Calculated properties

| Crystal | Symmetry | Functional | Result |
|---|---|---|---|
| NH₄NbO(C₂O₄)₂·4H₂O | P2₁/m | r2SCAN+rVV10 | density of states effective mass for electrons 13 mₑ; effective density of states in the conduction band at room temperature 1.2e+21 cm⁻³; energy distance from the lowest conduction band to the next 0.00 eV; effective mass of holes 8.6 mₑ; valence-band density-of-states effective mass 12 mₑ; 300 K effective density of valence-band states NV 1.1e+21 cm⁻³ |
| Al3O4F | Cc | DFT (r2SCAN) | density of states effective mass for electrons 0.42 mₑ; effective density of states in the conduction band at room temperature 6.8e+18 cm⁻³; energy distance from the lowest conduction band to the next 2.67 eV; effective mass of holes 3.6 mₑ; valence-band density-of-states effective mass 3.6 mₑ; 300 K effective density of valence-band states NV 1.7e+20 cm⁻³ |
| K₂Mn₃Cl₈ (potassium manganese chloride) | C2/m | r2SCAN+U+rVV10 | density of states effective mass for electrons 6.5 mₑ; effective density of states in the conduction band at room temperature 4.1e+20 cm⁻³; separation between the lowest conduction band and the next one of the same spin 0.02 eV; effective mass of holes 14 mₑ; valence-band density-of-states effective mass 8.5 mₑ; 300 K effective density of valence-band states NV 6.2e+20 cm⁻³ |
| BaHfAs₂O₈ | C2/m | DFT (r2SCAN) | density of states effective mass for electrons 0.88 mₑ; effective density of states in the conduction band at room temperature 2.1e+19 cm⁻³; energy distance from the lowest conduction band to the next 0.79 eV; effective mass of holes 3.6 mₑ; valence-band density-of-states effective mass 6.2 mₑ; 300 K effective density of valence-band states NV 3.9e+20 cm⁻³ |